Calculated properties

At the PBE level, ordered AlSb0.25P0.75 (P-43m) shows a unit-cell volume of 183.6 Å³ and a number of atoms in the cell of 8.
According to rev-vdW-DF2, PbFCl-type bismuth oxybromide has a conventional cell volume of 127.6 Å³ and a number of formula units Z of 2.
At the r²SCAN level, NaLa2OsO6 (P21/c) shows a unit-cell volume (Z = 2) of 269.2 Å³.
At the PET-OMat-S (machine-learned potential) level, SrCa (Pmma) shows a unit-cell volume of 193.1 Å³, a number of atoms in the cell of 4 and a volume per atom of 48.28 Å³.
At the r2SCAN+rVV10 level, spinel magnesium scandium selenide shows a unit-cell volume of 1380 Å³ and a number of formula units Z of 8.
At the optB88-vdW level, the tin platinum sulfide SnPt3S8 (C2/m) shows a volume of the conventional unit cell (24 atoms) of 480.8 Å³.
According to r²SCAN, the yttrium rhodium silicide YRh6Si4 (P-6m2) has a unit cell volume of 158.1 Å³, a number of formula units Z of 1 and a volume per atom of 14.37 Å³.
According to PET-OMat-S (machine-learned potential), HPTe3 (R-3) has a volume of the conventional unit cell (hexagonal axes, 30 atoms) of 672.5 Å³.
At the r²SCAN level, WRu intermetallic (R-3m) shows a volume of the conventional unit cell (hexagonal axes) of 88.70 Å³ and a number of atoms in the cell of 6.
At the r²SCAN level, KAuTl2 (P63/mmc) shows a volume of the conventional unit cell (Z = 2) of 240.6 Å³.
At the PET-OMat-S (machine-learned potential) level, Ca2MgVO4 (Cmmm) (remark: not the ground state) shows a unit cell volume of 196.4 Å³, a number of atoms in the cell of 16 and a volume per atom of 12.27 Å³.
At the PBEsol level, B2 ScAg (Pm-3m) shows a cell volume (2 atoms) of 38.77 Å³.